| Formula | Symmetry | System | Method | Result | expt. |
|---|---|---|---|---|---|
| YPtP | P63/mmc | - | DFT-r2SCAN | distance to the convex hull 9 meV/atom; atomization energy per atom 5.90 eV/atom; density of states at the Fermi level 0.42 per eV per atom; γ_band 2.97 mJ/(mol K²); D_calc 9.17 g/cm³; formation enthalpy with spin-orbit coupling -1.497 eV/atom | - |
| Ti6NS2 | No. 12 | - | DFT-r2SCAN | distance to the convex hull 37 meV/atom; atomization energy per atom 5.57 eV/atom; density of states at the Fermi level 0.63 per eV per atom; γ_band 13.41 mJ/(mol K²); D_calc 4.97 g/cm³ | - |
| LaCoNiAs2 | I-4m2 | (100) surface, 6.1 Å film | PBEsol+DMFT | Sommerfeld coefficient 10.840 mJ/(mol K²) | - |
| U2Co3Al | P63/mmc | - | DFT-r2SCAN | distance to the convex hull 51 meV/atom; atomization energy per atom 5.00 eV/atom; density of states at the Fermi level 1.01 per eV per atom; γ_band 14.34 mJ/(mol K²); D_calc 12.91 g/cm³; formation enthalpy with spin-orbit coupling -0.255 eV/atom | density 12.97 g/cm³ (MgZn2 type, X-ray density) |